First-principles data

Within DFT-LDA, the (110) surface of CsUAuSe3 in Cmcm (4.0 Å film) is found to have a surface ionisation energy of 3.71 eV.

Within HSE, the (001) surface of open-framework Si (Si24) in Cmcm (ending in Si over Si and Si, from the bulk band edges) is found to have a surface ionisation energy of 4.92 eV. When Si (Fd-3m) is measured, the surface ionisation energy is 5.15 eV (single crystal, (001) face, 2x1 reconstructed clean surface).

Within r²SCAN, the (110) facet of HfPtBa2O6 in #225 (outermost layer a half-occupied layer of O, subsurface Ba2PtHfO2, from the bulk band edges) is found to have a surface ionisation energy of 5.84 eV.

Within r2SCAN+rVV10, the (0001) facet of NbNaSe2 in #194 is found to have a surface ionisation energy of 1.97 eV.

Within r2SCAN+rVV10, the (100) surface of Au3F8 in P21/c is found to have a surface ionisation energy of 8.20 eV.

Within r2SCAN+rVV10, the (001) facet of AuSb2F12 in #2 (outermost layer F, subsurface F and SbF, from the bulk band edges) is found to have a surface ionisation energy of 9.63 eV.

Within r2SCAN+U, the (001) facet of NbFeO4 in #12 is found to have a surface ionisation energy of 6.73 eV.

The (001) facet of CrBiO4F in #12 (outermost layer O, subsurface CrO, from the bulk band edges) was studied in r²SCAN, where its surface ionisation energy equals 8.59 eV.

The (111) facet of Pt2Sr3O6 in #15 (outermost layer Sr, subsurface Sr and 2 O, from the bulk band edges) was studied in r²SCAN, where its surface ionisation energy equals 2.90 eV.

The (100) surface of BaHfS3 in Pnma (ending in 2 S over Ba, from the bulk band edges) was studied in r²SCAN, where its surface ionisation energy equals 6.40 eV.

The (101) facet of FeCa4N4 in #73 (outermost layer a half-occupied layer of N, subsurface CaN, from the bulk band edges) was studied in HSE, where its surface ionisation energy equals 3.40 eV.

Within r2SCAN+rVV10, the (01-12) facet of Na2SnO6H6 in #148 (outermost layer H, subsurface O and Na, from the bulk band edges) is found to have a surface ionisation energy of 6.11 eV.

Within r²SCAN, the (1-11) facet of Cs2Al2O9P2 in #2 (outermost layer O, subsurface O and AlO, from the bulk band edges) is found to have a surface ionisation energy of 7.58 eV.

Within HSE, the (100) facet of CoTi2O10P2 in #14 (outermost layer a half-occupied layer of Co, subsurface O, from the bulk band edges) is found to have a surface ionisation energy of 7.92 eV.

Within r2SCAN+U, the (111) facet of NbGaI8 in #63 is found to have a surface ionisation energy of 6.42 eV.

The (11-20) facet of BaNaAsO4 in #156 was studied in r²SCAN, where its surface ionisation energy equals 6.03 eV.